- TaTiSi2 (Cmmm): WC cell volume 119.9 Å³, number of atoms in the cell 8
- KNaSO4 (P3m1): r2SCAN meta-GGA unit cell volume 193.2 Å³, number of atoms in the cell 14
- D022 VPd₃ (I4/mmm): MACE-MPA-0 (machine-learned potential) (remark: not the ground state) cell volume V 118.6 Å³, number of atoms in the cell 8
- HfTa₂CN₂ (P3m1): SevenNet-0 (machine-learned potential) conventional cell volume 67.84 Å³, number of formula units Z 1
- SrMgCd₂Zn₂ (P3̄m1): r2SCAN+rVV10 unit cell volume 137.3 Å³, number of atoms in the cell 6
- AlB₂P₂As (I4̄m2): DFT (PBEsol) unit-cell volume (12 atoms) 179.9 Å³
- CuInSeS (Pmm2): r2SCAN meta-GGA unit cell volume (4 atoms) 91.32 Å³
- TaAlW₂ (Fm3̄m): r2SCAN meta-GGA unit cell volume 257.2 Å³, number of formula units Z 4
- KScTe₂ (R3̄m): AM05 volume of the unit cell (hexagonal axes) 382.9 Å³, number of atoms in the cell 12
- Hf₂TiO₆ (P4₂/mnm): r2SCAN+rVV10 unit cell volume 211.1 Å³, number of atoms in the cell 18
- Pd5Au4Bi (P4/mmm): DFT (PBEsol) volume of the conventional unit cell (10 atoms) 166.3 Å³
- Ba2YAgO4 (P4/mmm): HSE06 hybrid DFT unit cell volume 160.9 Å³, number of atoms in the cell 8, volume per atom 20.11 Å³
- KAg₃ZrS₄ (P4̄3m): HSE06 hybrid DFT unit cell volume (9 atoms) 250.5 Å³, volume per atom 27.83 Å³
- SrAu2Ga5 (P4mm): r2SCAN+rVV10 unit-cell volume (8 atoms) 159.6 Å³
- strontium gallium tantalate (I4/m): DFT (PBE) cell volume V (20 atoms) 252.2 Å³
- Tl₄AgSn₃Br₁₂ (Im3̄m): r2SCAN+rVV10 unit cell volume (40 atoms) 1383 Å³